Computed values

Compound; Space group; System; Functional; Remark; Result
AlLaPt; Pnma; Zn atom occupying a Pt lattice site, 1 in 8; r2SCAN; -; substitution energy 2.3 eV
Pr2Bi; I4/mmm; -; r2SCAN+rVV10; metallic, and in good metals electrons carry most of the heat; "bulk over shear modulus 1.81; longitudinal sound speed 3.44 km/s; transverse sound speed 1.94 km/s; mean sound speed 2.16 km/s; Debye temperature 201 K; minimum lattice thermal conductivity 0.40 W/(m K)"
BiRbSeTe; R3m; on the lattice of RbBiSTe; PBEsol; -; static permittivity 26
EuMn2Sb2; P-3m1; -; r2SCAN+rVV10; -; bulk modulus 47 GPa
Ge2C3; C2/m; -; WC; doubtful: it includes the strain energy of another functional's geometry; energy of formation 0.9 eV per atom
BaCaAg17; R3m; -; r2SCAN; -; "field gradient Vzz (Ba) 2.42 ×10²¹ V/m²; field gradient's asymmetry (Ba) 0.00; quadrupole coupling size (Ba) 13.8 MHz; highest NQR line (Ba) 6.91 MHz; field gradient Vzz (Ca) 0.60 ×10²¹ V/m²; field gradient's asymmetry (Ca) 0.00"
Ba2MnSe5Th; Cmc2_1; -; r2SCAN+rVV10; -; volume 30 Å³ per atom
1T-TiSeS; P3m1; -; r2SCAN+rVV10; -; "plasma frequency 1.13 eV; rms Fermi velocity 3.00 ×10⁵ m/s; resistivity times mean free path 137 ×10⁻¹⁶ Ω m²; lowest plasma frequency 0.40 eV; highest plasma frequency 1.35 eV; resistivity times mean free path along best axis 99.7 ×10⁻¹⁶ Ω m²"
C22H18O6; C2; -; r2SCAN+rVV10; -; "electrons per atom (filled shells, C 2p) 2.7; band centre from the valence band top (filled shells, C 2p) -4.98 eV; electrons per atom (filled shells, H 1s) 0.7; band centre from the valence band top (filled shells, H 1s) -5.54 eV; electrons per atom (filled shells, O 2p) 4.4; band centre from the valence band top (filled shells, O 2p) -3.83 eV"
R-3m Sb(0001) on P4/mmm PdHg(110); -; -; r2SCAN+rVV10; -; "work of separation 1.13 J/m²; shortest distance across 2.67 Å; contact potential -0.21 eV"
B12Os3V5; P-6m2; -; r2SCAN; -; "shear modulus 236 GPa; Young's modulus 564 GPa"
AuIK2; P2_1/m; -; r2SCAN+rVV10; -; "energy above hull 40 meV/atom; cohesive energy 2.72 eV/atom; density 4.58 g/cm³; formation energy with spin-orbit coupling -0.914 eV/atom"
AlCs2NaSb2; Ibam; -; r2SCAN+rVV10; -; "elastic constant (C44) 5.1 GPa; elastic constant (C55) 16.2 GPa; elastic constant (C66) 4.8 GPa"
ZrI2Br; Cmcm; -; r2SCAN+rVV10; -; "states at the Fermi level per eV per atom of its element (Zr 4d) 0.42; states at the Fermi level per eV per atom of its element (I 5p) 0.042; states at the Fermi level per eV per atom of its element (Br 4p) 0.020"
AlFe4Hf5; P4/mmm; -; HSE06; doubtful; spin polarisation near the Fermi level 36.13 %
Zn2Si2SbAs3; C2; Fe on Zn's site, in the growth that favours it most; r2SCAN with HSE06 band edges; -; formation energy with Fermi level in mid gap 1.71 eV